| formula | space group | method | energy relative to the most stable decomposition products [meV atom⁻¹] |
|---|---|---|---|
| ScTe5 | Cmcm, no. 63 | r2SCAN | 53 |